{"formula": "LiTlHfF6 (lithium thallium hafnium fluoride)", "sg": "P-31c", "xc": "DFT-r2SCAN", "mean Bader basin volume (Li) [Å³]": 3.0, "mean Bader basin volume (Tl) [Å³]": 32.1, "mean Bader basin volume (Hf) [Å³]": 9.8, "mean Bader basin volume (F) [Å³]": 16.7}
{"formula": "MnSc3O7 (manganese scandium oxide)", "sg": "P21", "xc": "r2SCAN+U", "mean Bader basin volume (Mn) [Å³]": 6.6, "mean Bader basin volume (Sc) [Å³]": 8.4, "mean Bader basin volume (O) [Å³]": 12.2}
{"formula": "Na2WF6 (sodium tungsten fluoride)", "sg": "P42/mnm", "xc": "r2SCAN+U", "mean Bader basin volume (Na) [Å³]": 8.2, "mean Bader basin volume (W) [Å³]": 11.6, "mean Bader basin volume (F) [Å³]": 16.5}
{"formula": "YFeSi2 (yttrium iron silicide)", "sg": "P21/m", "xc": "DFT-r2SCAN", "mean Bader basin volume (Y) [Å³]": 14.9, "mean Bader basin volume (Fe) [Å³]": 14.2, "mean Bader basin volume (Si) [Å³]": 17.9}
{"formula": "GdAgP4O12", "sg": "P21/c", "xc": "DFT-r2SCAN", "mean Bader basin volume (Ag) [Å³]": 19.5, "mean Bader basin volume (Gd) [Å³]": 14.2, "mean Bader basin volume (P) [Å³]": 2.8, "mean Bader basin volume (O) [Å³]": 15.3}
{"formula": "BaEu2Mn2O7 (barium europium manganese oxide)", "sg": "Cmcm", "xc": "r2SCAN+U", "mean Bader basin volume (Ba) [Å³]": 20.2, "mean Bader basin volume (Eu) [Å³]": 15.8, "mean Bader basin volume (Mn) [Å³]": 7.2, "mean Bader basin volume (O) [Å³]": 12.3}
{"formula": "Remeika phase Pr3Rh4Sn13", "xc": "DFT-r2SCAN", "mean Bader basin volume (Pr) [Å³]": 21.4, "mean Bader basin volume (Rh) [Å³]": 20.8, "mean Bader basin volume (Sn) [Å³]": 24.6}
{"formula": "Ca2Os2O7", "sg": "Fd-3m", "xc": "DFT-r2SCAN", "mean Bader basin volume (Ca) [Å³]": 11.7, "mean Bader basin volume (Os) [Å³]": 10.7, "mean Bader basin volume (O) [Å³]": 12.8}
{"formula": "MnCuP (manganese copper phosphide)", "sg": "Pnma", "xc": "DFT-r2SCAN", "mean Bader basin volume (Mn) [Å³]": 11.1, "mean Bader basin volume (Cu) [Å³]": 11.4, "mean Bader basin volume (P) [Å³]": 17.9}
{"formula": "Rb3AgGe4 (rubidium silver germanide)", "sg": "Pmmn", "xc": "DFT-r2SCAN", "mean Bader basin volume (Rb) [Å³]": 31.9, "mean Bader basin volume (Ag) [Å³]": 27.5, "mean Bader basin volume (Ge) [Å³]": 36.2}
{"formula": "La-Rh-Pd compound La3RhPd", "sg": "P-1", "xc": "DFT-r2SCAN", "mean Bader basin volume (La) [Å³]": 28.4, "mean Bader basin volume (Rh) [Å³]": 29.3, "mean Bader basin volume (Pd) [Å³]": 30.4}
{"formula": "Ca3Fe4V6O24 (calcium iron vanadium oxide)", "sg": "P-1", "xc": "r2SCAN+U", "mean Bader basin volume (Ca) [Å³]": 12.7, "mean Bader basin volume (Fe) [Å³]": 7.7, "mean Bader basin volume (V) [Å³]": 7.5, "mean Bader basin volume (O) [Å³]": 15.6}